Computed values

r2SCAN+rVV10 shifted to the HSE06 gap run on SnGeS₂ [P2₁/m, monoclinic] finished: long-wavelength index of refraction = 3.37, ion-clamped dielectric constant = 11.4, n(589 nm) = 4.14, Δn (long-wavelength limit) = 0.178, double refraction for 589 nm light = 0.289, direct optical absorption onset E_onset at 1 μm⁻¹ = 1.64 eV
r2SCAN+rVV10 shifted to the HSE06 gap run on Cs₂SrCaAs₂ [P4̄m2, tetragonal] finished: long-wavelength index of refraction = 2.40, ion-clamped dielectric constant = 5.77, n(589 nm) = 2.77, Δn (long-wavelength limit) = 0.019, double refraction for 589 nm light = 0.030, direct optical absorption onset E_onset at 1 μm⁻¹ = 2.32 eV
r2SCAN+rVV10 shifted to the HSE06 gap run on Ag₂RuO₂F₄ [C2/m, monoclinic] finished: long-wavelength index of refraction = 2.57, ion-clamped dielectric constant = 6.62, Δn (long-wavelength limit) = 1.617, double refraction for 589 nm light = 4.118, direct optical absorption onset E_onset at 1 μm⁻¹ = 2.07 eV
r2SCAN+rVV10 shifted to the HSE06 gap run on (H₃O)SO₃F [Pnma, orthorhombic] finished: long-wavelength index of refraction = 1.51, ion-clamped dielectric constant = 2.28, n(589 nm) = 1.52, Δn (long-wavelength limit) = 0.040, double refraction for 589 nm light = 0.041, νd = 92
r2SCAN shifted to the HSE06 gap run on NiRuS4 [P21/c] finished: long-wavelength index of refraction = 3.35, ion-clamped dielectric constant = 11.2, n(589 nm) = 3.99, Δn (long-wavelength limit) = 0.109, double refraction for 589 nm light = 0.389, direct optical absorption onset E_onset at 1 μm⁻¹ = 2.08 eV
r2SCAN+rVV10 shifted to the HSE06 gap run on KHgAuSe2 [P2/c] finished: long-wavelength index of refraction = 2.52, ion-clamped dielectric constant = 6.37, n(589 nm) = 2.79, Δn (long-wavelength limit) = 0.176, double refraction for 589 nm light = 0.308, direct optical absorption onset E_onset at 1 μm⁻¹ = 2.63 eV
r2SCAN shifted to the HSE06 gap run on Ca₃Y₃AgS₈ [R3̄m, rhombohedral] finished: long-wavelength index of refraction = 2.35, ion-clamped dielectric constant = 5.51, n(589 nm) = 2.48, Δn (long-wavelength limit) = 0.053, double refraction for 589 nm light = 0.064, direct optical absorption onset E_onset at 1 μm⁻¹ = 2.81 eV
r2SCAN shifted to the HSE06 gap run on SrHf(AsO₄)₂ [P3̄, trigonal] finished: long-wavelength index of refraction = 1.73, ion-clamped dielectric constant = 3.00, n(589 nm) = 1.75, Δn (long-wavelength limit) = 0.042, double refraction for 589 nm light = 0.043, νd = 51
r2SCAN shifted to the HSE06 gap run on CaGaO₂Br [C2/m, monoclinic] finished: long-wavelength index of refraction = 1.84, ion-clamped dielectric constant = 3.39, n(589 nm) = 1.87, Δn (long-wavelength limit) = 0.042, double refraction for 589 nm light = 0.043, νd = 39
r2SCAN shifted to the HSE06 gap run on Rb₂NpF₆ [Cmcm, orthorhombic] finished: long-wavelength index of refraction = 1.51, ion-clamped dielectric constant = 2.29, n(589 nm) = 1.52, Δn (long-wavelength limit) = 0.030, double refraction for 589 nm light = 0.032, νd = 74
r2SCAN+rVV10 shifted to the HSE06 gap run on TlSbP2S6 [P21] finished: long-wavelength index of refraction = 2.67, ion-clamped dielectric constant = 7.11, n(589 nm) = 2.90, Δn (long-wavelength limit) = 0.238, double refraction for 589 nm light = 0.307, direct optical absorption onset E_onset at 1 μm⁻¹ = 2.86 eV
r2SCAN shifted to the HSE06 gap run on SrZn(CO₃)₂ [R3̄, rhombohedral] finished: long-wavelength index of refraction = 1.67, ion-clamped dielectric constant = 2.79, n(589 nm) = 1.69, Δn (long-wavelength limit) = 0.172, double refraction for 589 nm light = 0.181, νd = 63
r2SCAN+rVV10 shifted to the HSE06 gap run on TlCu₂IBr₂ [P2₁/m, monoclinic] finished: long-wavelength index of refraction = 2.26, ion-clamped dielectric constant = 5.09, n(589 nm) = 2.37, Δn (long-wavelength limit) = 0.057, double refraction for 589 nm light = 0.071, νd = 15
r2SCAN shifted to the HSE06 gap run on Na₂LiPS₄ [I4̄2m, tetragonal] finished: long-wavelength index of refraction = 2.09, ion-clamped dielectric constant = 4.38, n(589 nm) = 2.16, Δn (long-wavelength limit) = 0.045, double refraction for 589 nm light = 0.052, νd = 22
r2SCAN+U shifted to the HSE06 gap run on CrVO₃ [C2, monoclinic] finished: long-wavelength index of refraction = 2.33, ion-clamped dielectric constant = 5.43, n(589 nm) = 2.45, Δn (long-wavelength limit) = 0.077, double refraction for 589 nm light = 0.118, νd = 11
r2SCAN+rVV10 shifted to the HSE06 gap run on Ba₂ZnCl₆ [P2₁/c, monoclinic] finished: long-wavelength index of refraction = 1.78, ion-clamped dielectric constant = 3.18, n(589 nm) = 1.81, Δn (long-wavelength limit) = 0.018, double refraction for 589 nm light = 0.019, νd = 45
r2SCAN+rVV10 shifted to the HSE06 gap run on La2SiBr2 [P-3m1] finished: long-wavelength index of refraction = 3.39, ion-clamped dielectric constant = 11.5, n(589 nm) = 2.42, Δn (long-wavelength limit) = 0.907, double refraction for 589 nm light = 0.983, direct optical absorption onset E_onset at 1 μm⁻¹ = 0.73 eV
r2SCAN shifted to the HSE06 gap run on RbDyW₂O₈ [P3̄m1, trigonal] finished: long-wavelength index of refraction = 1.72, ion-clamped dielectric constant = 2.97, n(589 nm) = 1.75, Δn (long-wavelength limit) = 0.043, double refraction for 589 nm light = 0.045, νd = 39
r2SCAN+rVV10 shifted to the HSE06 gap run on C6H4CuN4O2 [P212121] finished: long-wavelength index of refraction = 1.83, ion-clamped dielectric constant = 3.35, n(589 nm) = 1.90, Δn (long-wavelength limit) = 0.470, double refraction for 589 nm light = 0.529, νd = 13
r2SCAN+rVV10 shifted to the HSE06 gap run on C22H10O4 [P-1] finished: long-wavelength index of refraction = 1.99, ion-clamped dielectric constant = 3.95, n(589 nm) = 2.13, Δn (long-wavelength limit) = 0.650, double refraction for 589 nm light = 0.808, direct optical absorption onset E_onset at 1 μm⁻¹ = 2.80 eV
r2SCAN+U shifted to the HSE06 gap run on Li2FeP2O7 [P21] finished: long-wavelength index of refraction = 1.61, ion-clamped dielectric constant = 2.58, n(589 nm) = 1.62, Δn (long-wavelength limit) = 0.013, double refraction for 589 nm light = 0.014, νd = 65
r2SCAN shifted to the HSE06 gap + spin-orbit coupling run on YBiOSe₂ [P4/nmm, tetragonal] finished: long-wavelength index of refraction = 4.71, ion-clamped dielectric constant = 22.2, Δn (long-wavelength limit) = 2.334, double refraction for 589 nm light = 0.852, direct optical absorption onset E_onset at 1 μm⁻¹ = 0.46 eV, computed absorption edge offset above Eg = 0.02 eV
r2SCAN+rVV10 shifted to the HSE06 gap run on Li₃CuI₄ [I4̄2m, tetragonal] finished: long-wavelength index of refraction = 1.89, ion-clamped dielectric constant = 3.56, n(589 nm) = 1.94, Δn (long-wavelength limit) = 0.001, double refraction for 589 nm light = 0.001, νd = 27
r2SCAN+U shifted to the HSE06 gap run on Ba₃Al₂MoO₈ [P3̄m1, trigonal] finished: long-wavelength index of refraction = 1.99, ion-clamped dielectric constant = 3.98, n(589 nm) = 2.00, Δn (long-wavelength limit) = 0.037, double refraction for 589 nm light = 0.243, direct optical absorption onset E_onset at 1 μm⁻¹ = 1.95 eV